r2SCAN+rVV10 predicts that Na2AuInCl6 (P1) has a ΔE_f of -1.46 eV atom⁻¹.